First-principles data

compound & symmetry & method & V$_{zz}$ at the V nucleus [×10²¹ V/m²] & EFG asymmetry (V) & magnitude of the V quadrupole coupling constant [MHz] & frequency of the uppermost V NQR line [MHz] \\
\hline
TiVW$_6$ & P4/mmm, No. 123 & r2SCAN meta-GGA & -0.38 & 0.00 & 0.473 & 0.101 \\